Simulation summary

Calculations on monoclinic ordered Ag$_4$Al$_{1.5}$Ga$_{1.5}$ (Pm) with PET-MAD-S 1.6 (machine-learned potential) yield a conventional cell volume of 235.3 Å³ and a number of atoms in the cell of 14. With MACE-MPA-0 (machine-learned potential), we obtain for rhombohedral K$_2$BeGeCl$_6$ (R3) (remark: doubtful: it relaxed to a cell whose proportions differ from the given one's by over 8%) a conventional cell volume (hexagonal axes) of 1016 Å³ and a number of formula units Z of 3. With PBE+D3(BJ), we obtain for CuAl2 (I4/mmm) a conventional cell volume (6 atoms) of 84.12 Å³. With DFT (PBEsol), we obtain for rhombohedral CdHg$_4$SeTe$_4$ (R-3m) a conventional cell volume (hexagonal axes) of 789.7 Å³ and a number of formula units Z of 3. With DFT-LDA, we obtain for trigonal Sn$_4$TeS$_7$ (P3m1) (remark: doubtful: it relaxed to a cell whose proportions differ from the given one's by over 8%) a conventional cell volume of 273.8 Å³ and a number of formula units Z of 1. With HSE06 hybrid DFT, we obtain for MnInF6 (R-3m) a conventional cell volume (hexagonal axes, Z = 3) of 294.5 Å³ and a volume per atom of 12.27 Å³. With vdW-DF-cx, we obtain for trigonal PbZnS$_2$ (P3m1) a conventional cell volume of 102.5 Å³ and a number of formula units Z of 1. With SevenNet-0 (machine-learned potential), we obtain for tetragonal Rh$_2$ZnSi$_2$ (P4/mbm) a conventional cell volume of 141.4 Å³ and a number of atoms in the cell of 10. Calculations on monoclinic Zn$_3$SiGe$_2$N$_6$ (C2/m) with r2SCAN meta-GGA yield a conventional cell volume (Z = 2) of 221.2 Å³. Calculations on cubic Pr$_2$IrPt$_3$ (P4$_3$32) with r2SCAN meta-GGA yield a conventional cell volume of 465.8 Å³ and a number of atoms in the cell of 24. Calculations on KSrPt₂P₂ (P3̄m1, #164) with r2SCAN+rVV10 yield a conventional cell volume of 136.0 Å³ and a number of formula units Z of 1. With HSE06 hybrid DFT, we obtain for orthorhombic TiMoPt$_2$Al$_4$ (Pmmm) a conventional cell volume (Z = 1) of 119.3 Å³.